DFT results

| Compound | Symmetry | Theory | Remark | Pugh's ductility index (B/G) | Longitudinal sound velocity [km/s] | Shear sound velocity [km/s] | Mean sound speed [km/s] | TD [K] | κ_min [W/mK] |
|---|---|---|---|---|---|---|---|---|---|
| O15 Sr5 Ta4 | P-3c1 | DFT (r2SCAN) | - | 1.89 | 5.68 | 3.16 | 3.52 | 442 | 1.2 |
| Al2 Mn1 Mo1 | P4mm | DFT (r2SCAN) | metallic, and in good metals electrons carry most of the heat | 1.35 | 7.16 | 4.37 | 4.83 | 602 | 1.6 |
| SrMg2Ge2 | I4/mmm | DFT (r2SCAN) | metallic, and in good metals electrons carry most of the heat | 1.35 | 5.04 | 3.08 | 3.40 | 354 | 0.76 |
| Ca1 Nb3 Se6 | P6_3/mcm | DFT (r2SCAN) | metallic, and in good metals electrons carry most of the heat | 1.56 | 4.39 | 2.58 | 2.86 | 297 | 0.64 |
| Ag1 Ni2 O6 Te1 | P1 | r2SCAN+U | - | 2.83 | 5.87 | 2.88 | 3.23 | 428 | 1.3 |
| Hf4 Ir3 Pd1 | Pm | DFT (r2SCAN) | metallic, and in good metals electrons carry most of the heat | 3.80 | 3.89 | 1.72 | 1.94 | 220 | 0.59 |
| C12H12BiI3N2 | P-1 | r2SCAN+rVV10 | - | 2.13 | 2.59 | 1.39 | 1.55 | 190 | 0.51 |
| Cu2 Sc2 Zn1 | P4/mbm | DFT (r2SCAN) | metallic, and in good metals electrons carry most of the heat | 2.80 | 4.96 | 2.44 | 2.74 | 319 | 0.84 |
| beta-gallium oxyhydroxide | Pmn2_1 | DFT (r2SCAN) | - | 1.52 | 7.30 | 4.32 | 4.79 | 716 | 2.2 |
| Au6 Ga1 Si1 Sr2 | R-3m | DFT (r2SCAN) | metallic, and in good metals electrons carry most of the heat | 3.90 | 3.24 | 1.42 | 1.60 | 168 | 0.42 |
| Ba1 Cu3 Si1 | P4/nmm | DFT (r2SCAN) | metallic, and in good metals electrons carry most of the heat | 2.43 | 4.08 | 2.10 | 2.36 | 263 | 0.65 |
| UPt2Si2 | P4/nmm | DFT (r2SCAN) | metallic, and in good metals electrons carry most of the heat | 2.93 | 4.34 | 2.10 | 2.36 | 271 | 0.70 |
| O1 Sc6 | Pnma | DFT (r2SCAN) | metallic, and in good metals electrons carry most of the heat | 1.88 | 6.14 | 3.43 | 3.81 | 412 | 0.95 |
| Hf1 Ir1 Mn1 Ti1 | F-43m | DFT (r2SCAN) | metallic, and in good metals electrons carry most of the heat | 2.10 | 5.18 | 2.80 | 3.12 | 375 | 0.97 |
| Yb3Zn11 | Immm | DFT (r2SCAN) | metallic, and in good metals electrons carry most of the heat | 1.98 | 3.80 | 2.09 | 2.33 | 267 | 0.66 |
| Ag1 Pb1 Tm1 | P-62m | DFT (r2SCAN) | metallic, and in good metals electrons carry most of the heat | 2.17 | 3.31 | 1.77 | 1.98 | 204 | 0.46 |